Simulation summary

We ran r²SCAN on ZnBeSe2 [Pmn21] (remark: without LO-TO splitting) and found that its highest optical phonon frequency at Γ is 502 cm^-1.

We ran HSE on Ag2Cr3NbS8 [C2] and found that its computed electronic band gap is 0.5 eV.

We ran r²SCAN on Ge3TeO9 [P21/c] and found that its enthalpy of formation is -1.5 eV per atom.

We ran r²SCAN on Hf2AgZn3 [Fmmm] and found that its density of electronic states at εF is 0.69 per eV per atom.